We ran Boltzmann equation in PET-MAD, on a structure that the potential relaxed and DFT didn't on silver diphosphide (AgP$_{2}$) (P2$_{1}$/c) (temperature: 300) and found that its off-diagonal share of the lattice thermal conductivity at 300 K in an MLIP-based BTE calculation is 21.00 %, its 4-phonon scattering normalised by total scattering for heat-transporting modes at 300 K (phonon Boltzmann equation, MLFF) is 22.0 %, its cutoff MFP giving half of the total lattice thermal conductivity at 300 K by the BTE with a machine-learned force field is 2.5 nm, its MLIP lattice thermal conductivity in the a direction at 300 K from the phonon BTE is 0.57 W/mK, its bb component of the lattice thermal conductivity tensor at 300 K (BTE with MLIP force constants) is 0.65 W/mK and its c-axis lattice thermal conductivity at 300 K from the Boltzmann transport equation with a machine-learned potential is 0.90 W/mK. We ran r2SCAN+rVV10 on BaInP (Pnma) and found that its second-order elastic constant C$_{44}$ is 27.7 GPa, its second-order elastic constant C$_{55}$ is 30.7 GPa and its second-order elastic constant C$_{66}$ is 31.3 GPa. We ran r2SCAN+U+rVV10 on VSe2F5 (P-1) and found that its total magnetic moment per atom is 0.00 Bohr magnetons per atom. When tin(II) bromide (SnBr$_{2}$) (P6$_{3}$/m) is calculated with r2SCAN+rVV10, the calculated E$_{gap}$ is 2.72 eV. In experiments on SnBr2 (Pnma), the band gap is 3.4 eV.